{"compound": "wolframite-type ScTaO4", "space_group": "P2/c", "system": "metal: Li, role: anode", "method": "r²SCANh", "average voltage vs. Li down to 0.05 V [V]": 0.80, "capacity for lithium uptake on discharge to 0.05 V [mAh/g]": 462, "volumetric change when discharged against lithium to a 0.05 V cut-off [%]": 52}